Calculated properties

compound & symmetry & case & functional & μp at 300 K from AMSET [cm2/V·s] & μh (AMSET, 300 K, second-best axis) [cm2/V·s] & relative contribution of polar optical phonons to hole scattering in the pure crystal at 300 K [%] & polar optical phonon scattering rate of holes in the pure crystal at 300 K [per ps] & AMSET-calculated mobility at 300 K for a hole concentration of 10¹⁹ cm⁻³ [cm2/V·s] & σ (p = 10¹⁹ cm⁻³, 300 K, AMSET) [S/cm] & measured \\
\hline
SrCu2O2 & I41/amd & temperature: 300, bands: hse06, carriers: holes, doping: 19 & AMSET (r2SCAN's bands fitted to HSE06's, with spin-orbit coupling) & 2 & 2 & 98 & 270.1 & 2 & 3 & hole mobility 0.46 cm²/(V s) (p-type, activated transport) \\